First-principles data

Co(H3PO4)2(H2PO4)2 (space group P-1)
functional: r2SCAN+U+rVV10 and HSE06
highest LO frequency of the IR-active modes: 3485 1/cm

Ga₂GeO₄ (space group Ama2)
functional: r²SCAN
highest LO frequency of the IR-active modes: 916 1/cm

Zn2SnO4 (space group Cmmm)
functional: r²SCAN
highest LO frequency of the IR-active modes: 733 1/cm

β-aluminum fluoride
functional: r²SCAN
highest LO frequency of the IR-active modes: 797 1/cm

SrCuSbOSe₂ (space group P2₁/m)
functional: r²SCAN
highest LO frequency of the IR-active modes: 639 1/cm

δ-tungsten trioxide
functional: r²SCAN
highest LO frequency of the IR-active modes: 1047 1/cm

GaAsO₃ (space group Cm)
functional: r²SCAN
highest LO frequency of the IR-active modes: 775 1/cm

barium magnesium aluminum nitride BaMg₂Al₂N₄ (space group Cm)
functional: r²SCAN
highest LO frequency of the IR-active modes: 775 1/cm

strontium tantalum fluoride SrTaF₇ (space group P2₁/m)
functional: r²SCAN
highest LO frequency of the IR-active modes: 664 1/cm

KLaP₂S₆ (space group P2₁/c)
functional: r²SCAN
highest LO frequency of the IR-active modes: 644 1/cm

cadmium thiogallate (CdGa₂S₄)
functional: r²SCAN
highest LO frequency of the IR-active modes: 390 1/cm

NiP₂TeO₈ (space group P-1)
functional: r2SCAN+U and HSE06
highest LO frequency of the IR-active modes: 1275 1/cm

SrTi4(PO4)6 (space group R-3)
functional: r²SCAN
highest LO frequency of the IR-active modes: 1236 1/cm

palladium aluminum chromium sulfide PdAlCr₄S₈ (space group I-4m2)
functional: r2SCAN and PBEsol+U
highest LO frequency of the IR-active modes: 421 1/cm

Nb₃Sb₂Te₅ (space group I-43m)
functional: r²SCAN
highest LO frequency of the IR-active modes: 232 1/cm

6H-cadmium iodide (space group P3m1)
functional: r2SCAN and r2SCAN+rVV10
highest LO frequency of the IR-active modes: 150 1/cm

VO2 (space group I4/m)
functional: r2SCAN+U and HSE06
highest LO frequency of the IR-active modes: 849 1/cm

BaCaMnSe3 (space group Cmcm)
functional: r2SCAN+rVV10 and HSE06
highest LO frequency of the IR-active modes: 265 1/cm

ZnInGaSe₂S₂ (space group C2)
functional: r²SCAN
highest LO frequency of the IR-active modes: 355 1/cm

Ca4GeP4 (space group P42/nmc)
functional: r²SCAN
highest LO frequency of the IR-active modes: 375 1/cm

mercury beryllium telluride HgBeTe₂ (space group Cm)
functional: r2SCAN and r2SCAN+rVV10
highest LO frequency of the IR-active modes: 461 1/cm

GeOF₂ (space group Pnna)
functional: r2SCAN and r2SCAN+rVV10
highest LO frequency of the IR-active modes: 916 1/cm

ZrTeO₅ (space group C2/c)
functional: r²SCAN
highest LO frequency of the IR-active modes: 967 1/cm

erbium orthoborate (ErBO₃) (space group C2/c)
functional: r²SCAN
highest LO frequency of the IR-active modes: 1212 1/cm

potassium palladium selenide K₂Pd₃Se₄ (space group Fddd)
functional: r2SCAN and r2SCAN+rVV10
highest LO frequency of the IR-active modes: 255 1/cm

alpha-strontium metatantalate
functional: r²SCAN
highest LO frequency of the IR-active modes: 900 1/cm

CuUO4 (space group P21/c)
functional: r2SCAN and HSE06
highest LO frequency of the IR-active modes: 852 1/cm

magnesium iron gallium oxide MgFeGa₄O₈ (space group Cm)
functional: r2SCAN+U and HSE06
highest LO frequency of the IR-active modes: 720 1/cm

BaMn(SO₄)₂ (space group P321)
functional: r2SCAN+U and HSE06
highest LO frequency of the IR-active modes: 1216 1/cm

barium calcium uranium oxide Ba₂CaUO₆ (space group P2₁/c)
functional: r²SCAN
highest LO frequency of the IR-active modes: 659 1/cm

lithium manganese iron fluoride LiMnFeF₆ (space group P321)
functional: r2SCAN+U and HSE06
highest LO frequency of the IR-active modes: 592 1/cm

C-type iron(III) metaphosphate
functional: r2SCAN+U and HSE06
highest LO frequency of the IR-active modes: 1329 1/cm